Simulation summary

Q: What does r2SCAN meta-GGA give for intermetallic Ca3Zn9In2 [Immm]?
A: The unit-cell volume is 544.9 Å³ and the number of formula units Z is 2.